DFT (r2SCAN) run on La5Ge2Bi [I4/mcm, #140] finished: EFG Vzz (Ge) = -4.87 ×10²¹ V/m², Ge quadrupolar asymmetry parameter ηQ = 0.51, magnitude of the Ge quadrupole coupling constant = 23.1 MHz, highest NQR transition frequency for Ge = 3.76 MHz, EFG Vzz (Bi) = 1.33 ×10²¹ V/m², Bi quadrupolar asymmetry parameter ηQ = 0.00
DFT (r2SCAN) run on CoIn4 [Im-3m, #229] finished: EFG Vzz (Co) = 0.00 ×10²¹ V/m², EFG Vzz (In) = -19.9 ×10²¹ V/m², In quadrupolar asymmetry parameter ηQ = 0.00, magnitude of the In quadrupole coupling constant = 371 MHz, highest NQR transition frequency for In = 61.9 MHz
DFT (r2SCAN) run on Na14Cd2O9 [P-3] finished: EFG Vzz (Cd) = -1.01 ×10²¹ V/m², Cd quadrupolar asymmetry parameter ηQ = 0.00
r²SCAN+rVV10 run on Cs4TlBr5 [I4, #79] finished: EFG Vzz (Cs) = -2.07 ×10²¹ V/m², Cs quadrupolar asymmetry parameter ηQ = 0.92, magnitude of the Cs quadrupole coupling constant = 0.172 MHz, highest NQR transition frequency for Cs = 0.033 MHz, EFG Vzz (Tl) = -0.056 ×10²¹ V/m², Tl quadrupolar asymmetry parameter ηQ = 0.00
DFT (r2SCAN) run on Hf2ZrC3 [Pnma, #62] finished: EFG Vzz (Zr) = -0.33 ×10²¹ V/m², Zr quadrupolar asymmetry parameter ηQ = 0.13, magnitude of the Zr quadrupole coupling constant = 1.41 MHz, highest NQR transition frequency for Zr = 0.421 MHz
DFT (r2SCAN) run on Ca4SnP [P4/mmm, #123] finished: EFG Vzz (Ca) = -1.16 ×10²¹ V/m², Ca quadrupolar asymmetry parameter ηQ = 0.53, magnitude of the Ca quadrupole coupling constant = 1.14 MHz, highest NQR transition frequency for Ca = 0.237 MHz, EFG Vzz (Sn) = 2.55 ×10²¹ V/m², Sn quadrupolar asymmetry parameter ηQ = 0.00
DFT (r2SCAN) run on Rb2NiIO6 [C2/m, #12] finished: EFG Vzz (Rb) = 3.50 ×10²¹ V/m², Rb quadrupolar asymmetry parameter ηQ = 0.25, magnitude of the Rb quadrupole coupling constant = 11.3 MHz, highest NQR transition frequency for Rb = 5.70 MHz, EFG Vzz (Ni) = -6.69 ×10²¹ V/m², Ni quadrupolar asymmetry parameter ηQ = 0.29
r²SCAN+rVV10 run on Li(H2Se)(SeH) [C2/m, #12] finished: EFG Vzz (Li) = 0.053 ×10²¹ V/m², Li quadrupolar asymmetry parameter ηQ = 0.88, magnitude of the Li quadrupole coupling constant = 0.051 MHz, highest NQR transition frequency for Li = 0.029 MHz